crystal & space group & functional & result \\
\hline
SrRhZn & Imma & DFT-r2SCAN & volume of the conventional unit cell 235.6 Å³; number of atoms in the cell 12 \\
CdZnS$_{2}$ & I$\bar{4}$2d, tetragonal & r2SCANh & volume of the conventional unit cell 355.4 Å³; number of formula units Z 4; volume per atom 22.21 Å³ \\
WCu$_{4}$ & I4/m, tetragonal & HISS & volume of the conventional unit cell 125.3 Å³; number of formula units Z 2; volume per atom 12.53 Å³ \\
Ca$_{2}$Bi$_{2}$O$_{7}$ & P$\bar{1}$, triclinic & PET-OMat-S (machine-learned potential) & volume of the conventional unit cell (Z = 2) 369.8 Å³ \\
HfAu & P4/nmm, tetragonal & DFT-r2SCAN & volume of the conventional unit cell (4 atoms) 77.12 Å³; volume per atom 19.28 Å³ \\
BaBiO$_{2}$Cl & Cmcm, orthorhombic & DFT (LDA) & volume of the conventional unit cell (Z = 4) 410.1 Å³ \\
MgFeF$_{4}$ & Cmmm, orthorhombic & DFT-r2SCAN & volume of the conventional unit cell 138.0 Å³; number of atoms in the cell 12 \\
LiLuTe$_{2}$ & P$\bar{3}$m1, trigonal & rMS-RPBEl & volume of the conventional unit cell (4 atoms) 112.5 Å³ \\
KRb2InCl6 & R-3 & DFT-PBEsol & volume of the conventional unit cell (hexagonal axes) 937.1 Å³; number of atoms in the cell 30 \\
Fe$_{11}$Co$_{3}$Pt$_{2}$ & Pm$\bar{3}$m, cubic & DFT-r2SCAN & volume of the conventional unit cell 197.1 Å³; number of formula units Z 1 \\
Nb$_{3}$Fe$_{8}$Al$_{9}$ & P4/mmm, tetragonal & DFT-r2SCAN & volume of the conventional unit cell 271.2 Å³; number of atoms in the cell 20 \\
HfPo & P6$_{3}$/mmc, hexagonal & DFT-HSE06 & volume of the conventional unit cell 102.1 Å³; number of atoms in the cell 4; volume per atom 25.52 Å³ \\